First-principles data

Crystal & Symmetry & System & Functional & Result & observed \\
\hline
tI16-B$_{2}$CO & - & - & DD-RSH-CAM & theoretical lowest direct bandgap 5.765 eV & - \\
LaSn2TaO6 & Fm-3m & - & hybrid DFT (HSE06) & theoretical lowest direct bandgap 2.285 eV; 50th-percentile optical transition energy 5.610 eV & - \\
trigonal TiCuInCl$_{6}$ & P312, #149 & (0001) in-plane biaxial strain of +1.5%, no out-of-plane cell relaxation & r2SCAN0 & theoretical lowest direct bandgap 2.498 eV & - \\
zinc-blende CdSe & F$\bar{4}$3m, #216 & -3% biaxial strain parallel to (110) & B3PW91 & theoretical lowest direct bandgap 1.721 eV; strain energy 13.51 meV atom⁻¹; mean biaxial stress (tension positive) -2.331 GPa & unstrained CdSe (zincblende, F-43m): band gap 1.7 eV (300 K) \\
orthorhombic InScN$_{2}$ & Pmmn, #59 & - & mBJ & theoretical lowest direct bandgap 2.929 eV & - \\
(11$\bar{2}$0) rhombohedral KNCO surface & R3m, #160 & 12.5 Å thick layer & HISS & theoretical lowest direct bandgap 6.230 eV & - \\
monoclinic PtSeS & Pm, #6 & Pm ordered phase, 46% dissimilar pairs & r2SCAN+D3(BJ) & theoretical lowest direct bandgap 0.859 eV & - \\
Al3NP2 & P63mc & - & r2SCANh & theoretical lowest direct bandgap 1.087 eV & - \\